Calculations on CaLaAgGa (No. 216) with DFT (r2SCAN) yield a states at the Fermi level of 0.70 per eV per atom.